crystal  space group  system  functional  remark  result
Zr2VZn  No. 123  -  DFT-r2SCAN  -  interband ε2 (0.5 eV) 70; interband ε2 (0.75 eV) 45; interband ε2 (1 eV) 30; interband ε2 (1.25 eV) 23; interband ε2 (1.5 eV) 20; interband ε2 (2 eV) 19
Zr2AuZn2  No. 12  -  DFT-r2SCAN  -  energy of formation -0.4 eV/atom
Sr3La8Al16Th5O48(001)  No. 121  -  DFT-r2SCAN  -  surface energy 1.5 J/m2
CdSb2Se4  C2/m  -  r2SCAN+rVV10  -  electrons per atom (filled shells, Cd 4d) 10; band centre from the valence band top (filled shells, Cd 4d) -8.57 eV; electrons per atom (filled shells, Sb 5s) 1.9; band centre from the valence band top (filled shells, Sb 5s) -8.54 eV; electrons per atom (filled shells, Sb 5p) 2.5; electrons per atom (filled shells, Se 4p) 4.6
BaRhGa  P4/nmm  -  r2SCAN+rVV10  -  elastic constant (C11) 98.6 GPa; elastic constant (C12) 39.5 GPa; elastic constant (C13) 15.4 GPa; elastic constant (C33) 23.3 GPa; elastic constant (C44) 10.6 GPa; elastic constant (C66) 41.9 GPa
SrCuPS4  No. 82  -  r2SCAN+rVV10 shifted to the HSE06 gap  -  refractive index at 589 nm (across c) 2.47; refractive index at 589 nm (along c) 2.24
Fe2CoAl  No. 47  -  DFT-r2SCAN  -  plasma frequency 5.32 eV; rms Fermi velocity 4.58 ×10⁵ m/s; resistivity times mean free path 9.56 ×10⁻¹⁶ Ω m²; lowest plasma frequency 5.22 eV; highest plasma frequency 5.48 eV; resistivity times mean free path along best axis 9.30 ×10⁻¹⁶ Ω m²
Ge5Te3  No. 164  -  r2SCAN+rVV10  -  calculated band gap 0.0 eV
SmAgSi  No. 189  -  DFT-r2SCAN  -  elastic constant (C11) 143 GPa; elastic constant (C12) 52.8 GPa; elastic constant (C13) 63.9 GPa; elastic constant (C33) 160 GPa; elastic constant (C44) 67.0 GPa
La12Cu5In  No. 71  -  DFT-r2SCAN  -  plasma frequency 1.87 eV; rms Fermi velocity 1.94 ×10⁵ m/s; resistivity times mean free path 29.8 ×10⁻¹⁶ Ω m²; lowest plasma frequency 1.78 eV; highest plasma frequency 1.91 eV; resistivity times mean free path along best axis 28.3 ×10⁻¹⁶ Ω m²
WMoSe3S  No. 187  -  r2SCAN shifted to the HSE06 gap+SOC  -  refractive index at 589 nm (across c) 4.81; refractive index at 589 nm (along c) 3.32
Tl2SBr3Cl3  No. 42  -  LAK  doubtful: the cell and its end members may not have kept one structure  energy of mixing from Tl2SCl6 and Tl2SBr6 in the Fm-3m structure 4.242 meV/atom
ZrTiPt2Sn2  No. 6  -  DFT-r2SCAN  -  hole mass (at 9° from a) 0.99 m_e; hole mass (along b) 1.1 m_e; hole mass (at 9° from the normal to the ab plane) 1.1 m_e
NiScGaO4  No. 74  -  r2SCAN+U shifted to the HSE06 gap  -  onset of direct absorption at 1 per μm 4.96 eV; calculated onset above band gap 0.90 eV; onset of direct absorption at 10 per μm 5.27 eV; direct absorption at 589 nm 0.00 per μm; efficiency of an ideal solar cell 0.5 μm thick by direct absorption 0.0 %
Ag2MnSnTe4  No. 121  -  r2SCAN+rVV10  -  largest spin moment within a sphere 4.35 μB
La2Pt2Te  No. 127  -  r2SCAN+rVV10  -  unscreened plasma energy of free electrons 3.14 eV; least unscreened plasma energy over polarisations 3.03 eV; lowest plasmon 13.26 eV; plasmonic quality −ε1/ε2 at 633 nm 0.01; sunlight absorbed by an opaque piece 49 %; daylight through a 10 nm film 32 %
SrPdAg  No. 187  -  rSCAN  doubtful: it includes the strain energy of another functional's geometry  energy of formation -0.4 eV/atom
Mn2Fe5Al  I4/mmm  -  PBEsol+DMFT at 600 K with a fixed double counting  -  magnetic ions' share of the states at the poorer edge of the gap by DMFT, taken as 0 if there is no gap or a wide band sets it 0.00 %; mean lasting moment of the Fe atoms by DMFT 1.66 μB
Cmc21 Ag2GeS3(100) on F-43m ScAuSn(110)  -  -  r2SCAN+rVV10 with HSE06 band edges  -  valence offset (film less substrate) -0.92 eV; conduction offset (film less substrate) 0.54 eV
Rb2(O2)Br2  No. 164  -  DFT-HSE06  -  calculated least direct gap 3.25 eV
Pd2PtSn  P4/mmm  -  DFT-r2SCAN  -  electrons per atom (filled shells, Pd 4d) 9.3; band centre from the Fermi level (filled shells, Pd 4d) -2.88 eV; electrons per atom (filled shells, Pt 5d) 9.1; band centre from the Fermi level (filled shells, Pt 5d) -3.07 eV; electrons per atom (filled shells, Sn 5s) 1.4; band centre from the Fermi level (filled shells, Sn 5s) -7.69 eV
Mg2Ga2Se3S2  No. 164  -  r2SCAN+rVV10  -  vibrational free energy (50 K) 36 meV/atom; vibrational free energy (100 K) 32 meV/atom; vibrational free energy (200 K) 15 meV/atom; vibrational free energy (298 K) -12 meV/atom; vibrational free energy (600 K) -138 meV/atom; vibrational free energy (1000 K) -364 meV/atom
ScInS3  Cmc21  -  DFT-r2SCAN  -  density 3.53 g/cm³; energy above competing phases 45 meV/atom; cohesive energy 4.49 eV/atom
MgFeRh2C  No. 123  -  DFT-r2SCAN  -  mean interband ε2 from 800 to 2500 nm 34
Ba2Au4AlGe3  No. 115  -  DFT-r2SCAN  -  colour CIELAB (L*) 76; colour CIELAB (a*) 0.00; colour CIELAB (b*) 1; colour CIELAB (C*) 1
Sc6IrAu5  Cmmm  -  DFT-r2SCAN  -  nearest neighbours (Sc–Ir) 2.83 Å; nearest neighbours (Sc–Au) 2.87 Å
Ba2SrO3  Immm  -1.5% uniaxial strain along [010]  DFT-PBEsol  -  lowest optical phonon at the zone centre (negative if imaginary) 60.74 cm⁻¹; mean electronic relative permittivity 4.194; long-wavelength refractive index (mean over directions) 2.048
Nb2RhPt  I4/mmm  (101) surface, ending in Rh over Nb and, on the other side, ending in Nb over Pt  DFT-r2SCAN  -  mean surface energy 2.71 J/m²; mean tensile surface stress averaged over directions 1.9 N/m
Nd2B8O15  No. 13  -  DFT-r2SCAN  -  mean Bader charge (Nd) 2.32 e; mean Bader charge (B) 2.44 e; mean Bader charge (O) -1.61 e
amorphous 28.2La2O3–35.9HfO2–35.9SrO (mol%)  -  -  r2SCAN+rVV10  a learned potential made the glass  harmonic heat capacity (500 K) 0.363 J/(g K); harmonic heat capacity (600 K) 0.371 J/(g K)
Al3PAsSb  No. 156  -  PET-OMat-S (machine-learned potential)  -  shear modulus (Hill average) 34.26 GPa; Young's modulus (Hill average) 86.80 GPa; elastic constant C11 109.7 GPa; elastic constant C12 36.73 GPa; elastic constant C13 34.85 GPa; elastic constant C33 126.8 GPa
SrAgAu2Zn  No. 119  -  DFT-r2SCAN  -  colour CIELAB (L*) 85; colour CIELAB (a*) 1; colour CIELAB (b*) 1; colour CIELAB (C*) 1